monoclinic Ag2BiScSe4 [P2/m] by r2SCAN with spin–orbit coupling (remark: The undoped crystal's own electrons and holes change the coefficient by 10 μV/K or more up to 10¹⁸ per cm³ at 600 K and up to 10¹⁹ at 900 K, and the second set's often at heavier doping and lower temperature too. Those values hang on the gap, and on giving electrons and holes the same relaxation time. r2SCAN usually makes a gap too narrow. HSE06 gives these bands a gap of 0.70 eV) -> undoped σ/τ along the least conducting axis at room temperature 7.2e-05 ×10¹⁸ per Ω m s, undoped σ/τ along the least conducting axis at 600 K 0.028 ×10¹⁸ per Ω m s, undoped σ/τ along the least conducting axis at 900 K 0.31 ×10¹⁸ per Ω m s
rhombohedral Ru3Sn2Ta2 [R3m] by r2SCAN with spin–orbit coupling (remark: The undoped crystal's own electrons and holes change the coefficient by 10 μV/K or more up to 10¹⁹ per cm³ at 600 K and up to 10¹⁹ at 900 K, and the second set's often at heavier doping and lower temperature too. Those values hang on the gap, and on giving electrons and holes the same relaxation time. HSE06 gives these bands a gap of 0.84 eV) -> ratio of electrical conductivity to relaxation time at room temperature without doping 0.00031 ×10¹⁸ per Ω m s, ratio of electrical conductivity to relaxation time at 600 K without doping 0.083 ×10¹⁸ per Ω m s, ratio of electrical conductivity to relaxation time at 900 K without doping 0.68 ×10¹⁸ per Ω m s
cubic ordered Ga0.25Al0.75Sb [P-43m] by HSE06 with spin–orbit coupling -> ratio of electrical conductivity to relaxation time at 600 K without doping 0.00049 ×10¹⁸ per Ω m s, ratio of electrical conductivity to relaxation time at 900 K without doping 0.016 ×10¹⁸ per Ω m s
triclinic Bi2Rh by HSE06 with spin–orbit coupling -> undoped σ/τ along the least conducting axis at room temperature 24 ×10¹⁸ per Ω m s, undoped σ/τ along the least conducting axis at 600 K 29 ×10¹⁸ per Ω m s, undoped σ/τ along the least conducting axis at 900 K 36 ×10¹⁸ per Ω m s
orthorhombic C2NiSr [Amm2] by r2SCAN with spin–orbit coupling (remark: The undoped crystal's own electrons and holes change the coefficient by 10 μV/K or more up to 10¹⁹ per cm³ at 300 K, up to 10²⁰ at 600 K and up to 10²¹ at 900 K, and the second set's often at heavier doping and lower temperature too. Those values, of which some even have their sign reversed, hang on the gap, and on giving electrons and holes the same relaxation time. r2SCAN usually makes a gap too narrow. HSE06 gives these bands a gap of 0.51 eV) -> conductivity-to-relaxation-time ratio (undoped, c direction, 300 K) 0.29 ×10¹⁸ per Ω m s, conductivity-to-relaxation-time ratio (undoped, c direction, 600 K) 2.6 ×10¹⁸ per Ω m s, conductivity-to-relaxation-time ratio (undoped, c direction, 900 K) 6.7 ×10¹⁸ per Ω m s
orthorhombic P2Sr2Zn [Cmc2_1] by r2SCAN with spin–orbit coupling -> intrinsic electrical conductivity in the a direction divided by the relaxation time at 600 K 0.00011 ×10¹⁸ per Ω m s, intrinsic electrical conductivity in the a direction divided by the relaxation time at 900 K 0.0093 ×10¹⁸ per Ω m s, b-axis electrical conductivity per relaxation time σ/τ of the undoped material at 600 K 1.8e-05 ×10¹⁸ per Ω m s, b-axis electrical conductivity per relaxation time σ/τ of the undoped material at 900 K 0.0014 ×10¹⁸ per Ω m s, conductivity-to-relaxation-time ratio (undoped, c direction, 600 K) 3e-05 ×10¹⁸ per Ω m s, conductivity-to-relaxation-time ratio (undoped, c direction, 900 K) 0.0028 ×10¹⁸ per Ω m s
2H-molybdenum(IV) selenide by HSE06 with spin–orbit coupling -> intrinsic electrical conductivity in the a direction divided by the relaxation time at 900 K 0.0025 ×10¹⁸ per Ω m s, conductivity-to-relaxation-time ratio (undoped, c direction, 900 K) 0.0021 ×10¹⁸ per Ω m s
kesterite-type copper zinc tin sulphide by HSE06 with spin–orbit coupling -> ratio of electrical conductivity to relaxation time at 900 K without doping 0.0019 ×10¹⁸ per Ω m s